First-principles data

| Formula | Symmetry | Functional | Magnetic moment [μB/formula unit] |
|---|---|---|---|
| Li5BiO5 | C2/m | r2SCAN | 0.00 |